triclinic Ca$_{2}$CuO$_{8}$P$_{2}$ (P-1, #2)
functional: DFT (r2SCAN)
computed band gap: 1.92 eV

monoclinic Cl$_{6}$CoHf (C2/c, #15)
functional: hybrid DFT (HSE06)
computed band gap: 4.33 eV

SrPtIn (Pnma)
functional: DFT-PBEsol
computed band gap: 0.00 eV

tetragonal Ca$_{6}$MoO$_{8}$ (I4/mmm, #139)
functional: hybrid DFT (HSE06)
computed band gap: 1.81 eV